Simulation summary

When Ag3Ga [Pm-3m] is calculated with PBEsol, the bulk modulus B is 111 GPa.